PET-OMat-S (machine-learned potential) gives Ca<sub>4</sub>N<sub>2</sub>Se in No. 63 a cell volume (28 atoms) of 562.1 Å³.